First-principles data

formula, space group, functional, remark, result, measured
Heusler Co2HfSn, Fm-3m, DFT (r2SCAN), -, net moment 0.50 μB per atom, saturation moment per atom = 0.393 μB (Heusler)
Ir2 Mg2 Pd1 Y3 Zn1, Amm2, DFT (r2SCAN), -, unscreened plasma energy of free electrons 3.39 eV; least unscreened plasma energy over polarisations 3.03 eV; lowest plasmon 13.02 eV; plasmonic quality −ε1/ε2 at 633 nm 0.35; sunlight absorbed by an opaque piece 38 %; daylight through a 10 nm film 26 %, -
BaMgRhGa2, P4/mmm, DFT (r2SCAN), -, states at the Fermi level 0.52 per eV per atom, -
Co1 Fe6 Si1, P4/mmm, DFT (r2SCAN), 39% if the elements aren't told apart, share of the equilibrium shape on its main form of face 22 %, -